| formula | symmetry | theory | result |
|---|---|---|---|
| trigonal Mn3Se2S | P-3m1 | r2SCAN+rVV10 | volume of the conventional unit cell (6 atoms) 112.4 Å³ |
| zinc-blende TaC | - | PET-OMat-S (machine-learned potential) | volume of the conventional unit cell 113.1 Å³; number of formula units Z 4 |